Simulation summary

Calculations on Cu3 O4 P1 (#215) with r²SCAN + spin-orbit coupling (remark: The undoped crystal's own electrons and holes change the coefficient by 10 μV/K or more up to 10²¹ per cm³ at 300 K, up to 10²¹ at 600 K and up to 10²¹ at 900 K, and the second set's often at heavier doping and lower temperature too. Those values, of which some even have their sign reversed, hang on the overlap, and on giving electrons and holes the same relaxation time. r2SCAN can close a real gap. HSE06 gives these bands a gap of 1.15 eV) yield an undoped Seebeck coefficient at 300 K in the density-of-states scattering model of -128 uV/K, an undoped Seebeck coefficient at 600 K in the density-of-states scattering model of -91 uV/K and an undoped Seebeck coefficient at 900 K in the density-of-states scattering model of -75 uV/K.
Calculations on Ho5ErN6 (C2/m) with r2SCAN yield a mean atomic volume of 14 Å³/atom.